{"formula": "KRh₂Ge₂", "sg": "I4/mmm, #139", "xc": "r²SCAN", "cell volume V [Å³]": 203.7, "number of atoms in the cell": 10, "volume per atom [Å³]": 20.37}
{"formula": "Ti₈Sb", "sg": "I4/mmm, #139", "xc": "r²SCAN", "unit-cell volume (18 atoms) [Å³]": 317.0, "volume per atom [Å³]": 17.61}
{"formula": "TaRhPtCu", "sg": "F4̄3m, #216", "xc": "r2SCAN+rVV10", "cell volume V (16 atoms) [Å³]": 232.3}
{"formula": "ZrHfCN", "sg": "I4̄m2, #119", "xc": "HSE06", "unit cell volume [Å³]": 195.4, "number of atoms in the cell": 16}
{"formula": "K₂PoI₆", "sg": "I4/m, #87", "xc": "vdW-DF", "volume of the unit cell [Å³]": 866.9, "number of atoms in the cell": 18}
{"formula": "Al₂Ge₂O₇", "sg": "C2/c, #15", "xc": "r²SCAN", "unit cell volume [Å³]": 504.2, "number of atoms in the cell": 44}
{"formula": "TaRhCu", "sg": "I4mm, #107", "xc": "r²SCAN", "unit cell volume (6 atoms) [Å³]": 87.73, "volume per atom [Å³]": 14.62}
{"formula": "La₈Ti₇IrNb₇WO₄₈", "sg": "P1, #1", "xc": "r2SCANh", "unit cell volume (72 atoms) [Å³]": 903.6}
{"formula": "ordered In₀.₄Al₀.₆N", "sg": "Cmc2₁, #36", "xc": "r²SCAN", "cell volume (40 atoms) [Å³]": 488.4}
{"formula": "CuAlSnSe₄", "sg": "I4̄, #82", "xc": "r²SCAN", "cell volume V (14 atoms) [Å³]": 351.5, "volume per atom [Å³]": 25.11}
{"formula": "CuInS₂", "sg": "P1, #1", "xc": "r²SCAN", "cell volume [Å³]": 340.0, "number of formula units Z": 4}
{"formula": "CoRhBi", "sg": "I4̄m2, #119", "xc": "vdW-DF-cx", "cell volume (6 atoms) [Å³]": 108.8}
{"formula": "NaLiNb₂O₆", "sg": "R3, #146", "xc": "PBEsol", "cell volume V (hexagonal axes) [Å³]": 342.0, "number of formula units Z": 3, "volume per atom [Å³]": 11.40}
{"formula": "Cs₃CuO₃", "sg": "Imm2, #44", "xc": "r²SCAN", "cell volume [Å³]": 373.4, "number of atoms in the cell": 14}
{"formula": "Co₃RuCu₂Al₆", "sg": "I4mm, #107", "xc": "PBEsol", "volume of the conventional unit cell (24 atoms) [Å³]": 291.8}
{"formula": "Nb₂Co", "sg": "I4/mcm, #140", "xc": "PET-OMat-S (machine-learned potential)", "unit cell volume (12 atoms) [Å³]": 188.3}
{"formula": "ZnSc2GeO6", "sg": "P21/c", "xc": "r2SCAN+U", "volume of the conventional unit cell (40 atoms) [Å³]": 438.8}
{"formula": "BaCaTi₂O₆", "sg": "Amm2, #38", "xc": "r²SCAN", "conventional cell volume [Å³]": 245.0, "number of formula units Z": 2}
{"formula": "Hf₃Si₂", "sg": "P4/mbm, #127", "xc": "HSE06", "unit cell volume (Z = 2) [Å³]": 178.7}
{"formula": "K₄Rh₃IrSe₈", "sg": "R3̄m, #166", "xc": "r²SCAN", "unit cell volume (hexagonal axes, 48 atoms) [Å³]": 1098}
{"formula": "K₂ZrBr₂Cl₄", "sg": "C2/m, #12", "xc": "r2SCAN+rVV10", "unit-cell volume (18 atoms) [Å³]": 522.9}
{"formula": "LaZnGa3", "sg": "I-4m2", "xc": "PET-MAD-S 1.6 (machine-learned potential)", "unit cell volume (10 atoms) [Å³]": 195.9}
{"formula": "Zn₂Mo₃O₈", "sg": "P6₃mc, #186", "xc": "r2SCAN+U", "conventional cell volume (26 atoms) [Å³]": 286.0}
{"formula": "YAgO2", "sg": "P63/mmc", "xc": "PET-OMat-S (machine-learned potential)", "conventional cell volume (Z = 2) [Å³]": 134.3}